{"compound": "MnVO₄", "space_group": "Cmcm, #63", "system": "temperature: 300", "method": "Boltzmann equation in r2SCAN+U", "mean width of the phonons, as a share of their frequency, at 300 K by the Boltzmann equation in r2SCAN+U [%]": 2.59, "share of the lattice thermal conductivity that is tunnelling between modes at 300 K by the Boltzmann equation in r2SCAN+U [%]": 5.97}
{"compound": "Zn₂Ni₂PdPtO₈", "space_group": "P222₁, #17", "system": "temperature: 300, grain: 50", "method": "Boltzmann equation in r2SCAN+U", "mean width of the phonons, as a share of their frequency, at 300 K by the Boltzmann equation in r2SCAN+U [%]": 0.76, "share of the lattice thermal conductivity that is tunnelling between modes at 300 K by the Boltzmann equation in r2SCAN+U [%]": 0.92}
{"compound": "ZnCr2O4", "space_group": "Fd-3m", "system": "temperature: 300, grain: 50", "method": "Boltzmann equation in r2SCAN+U", "mean width of the phonons, as a share of their frequency, at 300 K by the Boltzmann equation in r2SCAN+U [%]": 0.50, "share of the lattice thermal conductivity that is tunnelling between modes at 300 K by the Boltzmann equation in r2SCAN+U [%]": 1.00}